Computed values

orthorhombic strontium tin oxide (space group Imma) | rigid-ion Morse (force field) | ΔE relative to Pm-3m -3.84 meV per atom
zinc-blende beryllium selenide (space group F-43m), (001)-plane biaxial strain: -2.25% | GFN1-xTB (tight binding) | energy relative to the unstrained structure 9.490 meV per atom | mean in-plane stress (negative in compression) -4.099 GPa
cubic InTcTb2 (space group Fm-3m) | r2SCAN+rVV10 (remark: 4f moments left out) | net magnetic moment μ 0.00 μB per atom
purple gold (AuAl2) | PET-OMAD-S (machine-learned potential) | isotropic Poisson ratio (VRH) 0.340 | polycrystalline longitudinal elastic wave velocity vl 4.414 km/s | transverse wave speed cT in a polycrystalline solid 2.171 km/s | θD from elastic constants 276.7 K [observed: Debye temperature = 192 K (from 197Au recoil-free fraction, Mössbauer recoil-free fraction)]
monoclinic InK2CsP2 (space group C2/m), temperature: 300 | Boltzmann equation in PET-MAD, on a structure that the potential relaxed and DFT didn't | wave-like tunneling fraction of κL at 300 K from the Boltzmann transport equation with a machine learning potential 15 % | Γ_4ph/Γ_total of heat-carrying modes (300 K, BTE, ML potential) 13 % | phonon mean free path at 50% cumulative lattice thermal conductivity at 300 K (BTE, machine-learning potential) 16.7 nm
rhombohedral NbVCP (space group R3m) | PBEsol | B0 227 GPa
clausthalite (lead monoselenide), (001)-plane biaxial strain: -1.6% | PBEsol (remark: without LO-TO splitting) | highest phonon wavenumber at q = 0 (without LO–TO splitting) 74 cm^-1 [observed: unstrained PbSe (Fm-3m): zone-centre TO phonon = 44 cm⁻¹ (300 K)]
cubic K4Li3Be3BF16 (space group P-43n) | r2SCAN+rVV10 | net magnetic moment μ 0.00 μB per atom